First-principles data

compound & space group & system & theory & remark & result \\
\hline
ordered Hf0.5Zr0.5O2 & Pc & interstitial H adjacent to a Hf-site vacancy, ordered arrangement of the alloy atoms & hybrid DFT (HSE06) & the host may rearrange around v_Hf–H_i(+2); a lower state of v_Hf–H_i(+2) may be missing; v_Hf(0) can rearrange into a lower defect; the host may rearrange around v_Hf(0); v_Hf can rearrange into a lower defect & pairing energy for (V_Hf–H_i)^{••} from V_Hf^{×} + H_i^{•} + h⁺ (positive if bound) 1.60 eV \\
MnFe2Si & Fm-3m & +1.2% shear strain between [110] and [001] & MACE-MPA-0 (machine-learned potential) & without LO-TO splitting & ω_max(Γ) 308 cm⁻¹ \\
TiCu2Al & Fm-3m & Re on the Cu site, on 1 of 16 sublattice sites & DFT (r2SCAN) & - & substitution energy E_sub 0.03 eV \\
P63/mmc Ru(0001) on Imma MgB7(011) & - & - & r2SCAN+rVV10 with HSE06 band edges & this method failed a lab check: a barrier's change between two metals on one substrate & n-type Schottky barrier height 1.13 eV; p-type Schottky barrier height 1.03 eV \\
MoRu2Al & - & (110)-oriented slab, thickness ~8 Å, Pt replacing the outermost Ru atoms & MVS & - & electronic density of states near the Fermi level (within about 0.2 eV) 0.593 states/eV per atom \\
Ti6CSe2 & C2/m & - & r2SCAN, for its lowest face & - & γs 1.16 J/m²; WF 4.02 eV \\
Ni2ZrGe & Cmcm & - & DFT (r2SCAN) & - & hyperbolic bandwidth 0.00 eV; interband ε2 averaged over 800–2500 nm 30 \\
Tl2PaPuSe4 & P2/m & - & r2SCAN+rVV10 & - & 6s orbital population per Tl atom (occupied states) 1.9; DOS-weighted average of E − EF over occupied Tl 6s states -5.85 eV; 6p orbital population per Tl atom (occupied states) 0.9; 6d orbital population per Pa atom (occupied states) 2.4; 5f orbital population per Pa atom (occupied states) 1.9; DOS-weighted average of E − EF over occupied Pa 5f states -1.02 eV \\
NaCl-type terbium monophosphide & - & - & DFT (r2SCAN) & - & unscreened free-carrier plasma energy ħω_p 2.01 eV; lowest plasmon energy 11.31 eV; opaque-surface solar absorptance α_sol 63 %; VLT (10 nm film) 43 %; interband ε2 averaged over 800–2500 nm 8.4 \\
Y2Pd3GaGe4 & P-4m2 & - & DFT (r2SCAN) & - & electric field gradient Vzz at Y 5.24 ×10²¹ V/m²; η of the EFG at Y 0.06; electric field gradient Vzz at Ga -2.96 ×10²¹ V/m²; η of the EFG at Ga 0.00; absolute value of the nuclear quadrupole coupling constant of gallium 12.2 MHz; highest Ga NQR frequency 6.12 MHz \\
SnGe5S2Te4 & Cm & - & DFT (r2SCAN) & - & lowest Γ-point phonon frequency excluding acoustic modes (imaginary reported as negative) 23.50 cm⁻¹ \\
Ba2Fe(BO3)2 & P-1 & - & r2SCAN+U & - & CBM effective mass 32.00 m0 \\
La3Au3Bi4 & I-43d & La on Au's site, in the growth that favours it most & r2SCAN+rVV10 with HSE06 band edges & - & energy of formation for net charge +2 with the electron chemical potential at the VBM 3.47 eV; energy of formation for net charge +1 with the electron chemical potential at the VBM 4.12 eV; energy of formation for net charge 0 with the electron chemical potential at the VBM 4.88 eV \\
RbPCl6 & C2/m & - & DFT (LDA) & - & lowest Γ-point phonon frequency excluding acoustic modes (imaginary reported as negative) 31.52 cm⁻¹ \\
CaAg4F6 & P1 & - & r2SCAN+SOC & The undoped crystal's own electrons and holes change the coefficient by 10 μV/K or more up to 10¹⁸ per cm³ at 600 K and up to 10¹⁹ at 900 K, and the second set's often at heavier doping and lower temperature too. Those values, of which some even have their sign reversed, hang on the gap, and on giving electrons and holes the same relaxation time. r2SCAN usually makes a gap too narrow. HSE06 gives these bands a gap of 2.35 eV; The holes are so heavy that they may hop rather than move in bands, which the calculation assumes & intrinsic electrical conductivity divided by the relaxation time at 600 K 0.00070 ×10¹⁸ per Ω m s; intrinsic electrical conductivity divided by the relaxation time at 900 K 0.034 ×10¹⁸ per Ω m s \\
silicon ditelluride (SiTe2) & I-42d & - & r2SCAN+rVV10 & - & ⟨V_Bader⟩(Si) 16.2 Å³; ⟨V_Bader⟩(Te) 41.6 Å³ \\